First-principles data

crystal  space group  case  functional  remark  result
CaPt2B  P6222  -  r2SCAN  -  unscreened plasma frequency 3.34 eV; RMS Fermi velocity 4.16 ×10⁵ m/s; ρ·λ 19.1 ×10⁻¹⁶ Ω m²; plasma frequency along the direction where it is lowest 2.62 eV; ħω_p (max) 4.45 eV; resistivity × MFP along the best axis 12.0 ×10⁻¹⁶ Ω m²
AgGe20O36  P-1, #2  -  r2SCAN  -  V/N 10.4 Å3/atom
amorphous W68Si32  -  -  r2SCAN  a learned potential made the glass  harmonic vibrational heat capacity per unit mass at 100 K 0.107 J/(g K); harmonic vibrational heat capacity per unit mass at 150 K 0.135 J/(g K); harmonic vibrational heat capacity per unit mass at 200 K 0.152 J/(g K); harmonic vibrational heat capacity per unit mass at 250 K 0.162 J/(g K); harmonic vibrational heat capacity per unit mass at 300 K 0.169 J/(g K); harmonic vibrational heat capacity per unit mass at 400 K 0.176 J/(g K)
C4H14Cl2N2S2Te  P-1  -  r2SCAN+rVV10  -  stiffness matrix element C11 16.4 GPa; stiffness matrix element C12 7.3 GPa; stiffness matrix element C13 7.9 GPa; stiffness matrix element C22 19.9 GPa; stiffness matrix element C23 11.8 GPa; stiffness matrix element C33 28.3 GPa
Y3Pt7Ag2  R-3m  -  r2SCAN  -  real dielectric function ε1(633 nm) -1.3; absorptive part ε2 of the complex permittivity for 633 nm light 22
Zr2TiIn  P4/mmm, #123  -  r2SCAN  -  magnetization M 0.00 μB per atom
(01-15) Sr3Cr2O8 surface  R-3m, #166  top layer O, then 2 O  r2SCAN  -  change in distance of the outermost O atoms from the slab midplane on relaxation -0.07 Å
AgCuHgSnS4  I-4, #82  -  r2SCAN  -  one-dimensional rms displacement of Ag atoms at 298 K 0.177 Å; one-dimensional rms displacement of Cu atoms at 298 K 0.143 Å; one-dimensional rms displacement of Hg atoms at 298 K 0.161 Å; one-dimensional rms displacement of Sn atoms at 298 K 0.104 Å; one-dimensional rms displacement of S atoms at 298 K 0.119 Å
Y2RhIr4Ge3  P-4m2, #115  -  r2SCAN  -  imaginary dielectric function ε2 (interband only) at 3 eV 12; imaginary dielectric function ε2 (interband only) at 5 eV 9.1
Ca2RuPt3Si4  P-4m2, #115  -  r2SCAN  -  DOS at the Fermi level 0.39 per eV per atom
CaYPd8B2  P6/mmm, #191  -  r2SCAN  -  calcium 3d density of states at the Fermi energy per eV per calcium atom 0.13; yttrium 4d density of states at the Fermi energy per eV per yttrium atom 0.32; palladium 4d density of states at the Fermi energy per eV per palladium atom 0.14; boron 2p density of states at the Fermi energy per eV per boron atom 0.22
TlCu3S2  C2/m, #12  -  r2SCAN  -  stiffness matrix element C44 12.6 GPa; stiffness matrix element C55 15.1 GPa; stiffness matrix element C66 17.0 GPa; stiffness matrix element C15 -2.3 GPa; stiffness matrix element C25 4.8 GPa; stiffness matrix element C35 1.1 GPa